Hf4Fe3Pt (space group P4/mmm, No. 123)
functional: DFT (PBEsol)
E_f: -0.48 eV per atom

TlBa2PrCu2O7 (space group P4/mmm)
functional: r2SCAN+U
volume: 14.8 Å³/atom